Computed values

HfNb2AlC2 (#194) | DFT (r2SCAN) | 11 component of the elastic stiffness tensor in Voigt notation: 390 GPa | 12 component of the elastic stiffness tensor in Voigt notation: 100 GPa | 13 component of the elastic stiffness tensor in Voigt notation: 122 GPa | 33 component of the elastic stiffness tensor in Voigt notation: 334 GPa | 44 component of the elastic stiffness tensor in Voigt notation: 156 GPa
BaMnP2Se8 (#147) | r2SCAN+rVV10 | 15 component of the elastic stiffness tensor in Voigt notation: -4.6 GPa
glaserite-type Na2BaMg(PO4)2 (#164) | DFT (r2SCAN) | 11 component of the elastic stiffness tensor in Voigt notation: 177 GPa | 12 component of the elastic stiffness tensor in Voigt notation: 68.8 GPa | 13 component of the elastic stiffness tensor in Voigt notation: 47.6 GPa | 33 component of the elastic stiffness tensor in Voigt notation: 140 GPa | 44 component of the elastic stiffness tensor in Voigt notation: 47.0 GPa | 14 component of the elastic stiffness tensor in Voigt notation: -6.3 GPa
C14H20N6NiS4 (#2) | r2SCAN+rVV10 | 24 component of the elastic stiffness tensor in Voigt notation: 1.6 GPa | 25 component of the elastic stiffness tensor in Voigt notation: -0.1 GPa | 26 component of the elastic stiffness tensor in Voigt notation: 3.2 GPa | 34 component of the elastic stiffness tensor in Voigt notation: 5.6 GPa | 35 component of the elastic stiffness tensor in Voigt notation: -0.3 GPa | 36 component of the elastic stiffness tensor in Voigt notation: 2.1 GPa